Computed values

Task: estimate the r2SCAN meta-GGA result for Mo2W2Nb3 (P-1, No. 2).
Answer: Nb 4d orbital occupancy per atom 4.2, occupied Nb 4d band centre relative to E_F -2.03 eV, W 5d orbital occupancy per atom 4.9, occupied W 5d band centre relative to E_F -2.43 eV, Mo 4d orbital occupancy per atom 5.2 and occupied Mo 4d band centre relative to E_F -2.33 eV

Q: What does r2SCAN meta-GGA give for Y3Pd (Pnma)?
A: The Y 4d orbital occupancy per atom is 2.0, the occupied Y 4d band centre relative to E_F is -1.32 eV, the Pd 4d orbital occupancy per atom is 9.2 and the occupied Pd 4d band centre relative to E_F is -3.69 eV.